[r²SCAN] tetragonal Y₆In₃O₂ (yttrium indium oxide) [#139]: resistivity temperature coefficient α at room temperature = 0.36 % per K, volume resistivity at 77 K = 13 uOhm cm, resistivity of a 8 nm nanowire along the most favorable of the three axes at room temperature = 74 uOhm cm, electronic mean free path λ at room temperature weighted by contribution to the current = 7.5 nm, Drude relaxation time at room temperature = 18 fs, electronic thermal conductivity LσT at room temperature (Wiedemann–Franz) = 9.7 W m⁻¹ K⁻¹
[PBEsol + SOC] SrCuSn2 [Cmcm]: resistivity temperature coefficient α at room temperature = 0.34 % per K, volume resistivity at 77 K = 6.4 uOhm cm, resistivity of a 8 nm nanowire along the most favorable of the three axes at room temperature = 39 uOhm cm, electronic mean free path λ at room temperature weighted by contribution to the current = 7.8 nm, Drude relaxation time at room temperature = 8.7 fs, electronic thermal conductivity LσT at room temperature (Wiedemann–Franz) = 25 W m⁻¹ K⁻¹